Computed values

CaMg2Ag2 in I4/mmm by DFT (r2SCAN) → lowest zone-center optical phonon frequency (negative if imaginary) 81.80 cm⁻¹
Al5AsSb4 in R3m, at 1 GPa by DFT (r2SCAN) → lowest zone-center optical phonon frequency (negative if imaginary) 40.41 cm⁻¹, lattice thermal conductivity (κxx + κyy + κzz)/3 at 300 K 37.24 W/(m·K), κL (⊥ c, 300 K) 41.52 W/(m·K), Tr(κL)/3 at 300 K with zero isotopic mass variance 38.09 W/(m·K)
YScC in P2/m, uniaxially strained by +2.4% along [010] by DFT (r2SCAN) → lowest zone-center optical phonon frequency (negative if imaginary) 121.3 cm⁻¹
ordered ZnSe0.5S0.5 in R3m by DFT (PBEsol) → lowest zone-center optical phonon frequency (negative if imaginary) -81.24 cm⁻¹
BaPdGe3 in I4mm, uniaxial [110] strain of -3%, laterally clamped by SevenNet-l3i5 (machine-learned potential) → lowest zone-center optical phonon frequency (negative if imaginary) 61.06 cm⁻¹
InGeBi in Cm by DFT (r2SCAN) → lowest zone-center optical phonon frequency (negative if imaginary) 25.46 cm⁻¹
PtPdTe4 in P21/c by rVV10 → lowest zone-center optical phonon frequency (negative if imaginary) 52.82 cm⁻¹
MgCN2 in R-3m by DFT (r2SCAN) → lowest zone-center optical phonon frequency (negative if imaginary) 260.6 cm⁻¹, lattice thermal conductivity (κxx + κyy + κzz)/3 at 300 K 27.37 W/(m·K), κL (⊥ c, 300 K) 25.72 W/(m·K), κph ∥ c at 300 K 30.66 W/(m·K), Tr(κL)/3 at 300 K with zero isotopic mass variance 28.48 W/(m·K)
ordered CrS1.5Se0.5 in P3m1 by PET-MAD-S 1.6+D3(BJ) (machine-learned potential) → lowest zone-center optical phonon frequency (negative if imaginary) 28.99 cm⁻¹
RbTaO3 in Pm-3m, at the lattice parameters of KTaO3 by DFT-LDA (remark: doubtful) → lowest zone-center optical phonon frequency (negative if imaginary) 112.8 cm⁻¹
KBeSb in P63/mmc by PET-OMat-S (machine-learned potential) → lowest zone-center optical phonon frequency (negative if imaginary) 44.27 cm⁻¹
MgPb3S4 in C2/m by SevenNet-l3i5 (machine-learned potential) → lowest zone-center optical phonon frequency (negative if imaginary) 40.68 cm⁻¹
MgBe4S2Se3 in Imm2 by DFT (PBEsol) → lowest zone-center optical phonon frequency (negative if imaginary) 58.84 cm⁻¹, mean clamped-ion dielectric constant 5.660, long-wavelength index of refraction (isotropic average) 2.379
SnGe4 in R3m by GFN1-xTB (tight binding) → lowest zone-center optical phonon frequency (negative if imaginary) 27.89 cm⁻¹
K3CdH5 in I4/mcm by DFT (r2SCAN) → lowest zone-center optical phonon frequency (negative if imaginary) 54.00 cm⁻¹, mean clamped-ion dielectric constant 2.898, long-wavelength index of refraction (isotropic average) 1.702, double refraction (ne − no) 0.023
rhombohedral KNbO3 in R3m, +2% biaxial strain in the (0001) plane, other dimensions held by DFT (r2SCAN) → lowest zone-center optical phonon frequency (negative if imaginary) 165.6 cm⁻¹, mean clamped-ion dielectric constant 4.622, long-wavelength index of refraction (isotropic average) 2.150, double refraction (ne − no) -0.143 [expt.: unstrained KNbO3 (Amm2): electronic permittivity = 4.69, refractive index = 2.3; unstrained KNbO3 (orthorhombic, Amm2): size of the birefringence = 0.1323 (single crystal, at 1064 nm)]